{"formula": "CoMn7", "sg": "Fm-3m", "xc": "r²SCAN+rVV10", "remark": "not the ground state; doubtful", "volume [Å3/atom]": 10.3}
{"formula": "Sc3AgO", "sg": "Cmcm", "xc": "r2SCAN", "silver electric field gradient (Vzz) [×10²¹ V/m²]": 9.06, "η of the EFG at Ag": 0.69, "oxygen electric field gradient (Vzz) [×10²¹ V/m²]": 1.11, "η of the EFG at O": 0.17, "O quadrupolar coupling magnitude [MHz]": 0.689, "O NQR frequency ν_NQR (highest line) [MHz]": 0.205}
{"formula": "Sr(OH)I·4H2O", "sg": "P-1", "xc": "r²SCAN+rVV10 shifted to the HSE06 gap", "refractive index for 589 nm light polarised at an angle of 44° to the a-axis": 1.69, "refractive index at 589 nm nearly normal to the ac plane": 1.69, "index of refraction at 589 nm for light polarized 41° from the c-axis": 1.71}
{"formula": "Mg3Pd6Ag2Au", "sg": "C2/m", "case": "+0.8% biaxial strain in the (001) plane", "xc": "PBEsol", "lowest ω_opt(Γ) (< 0 if imaginary) [1/cm]": 56.92}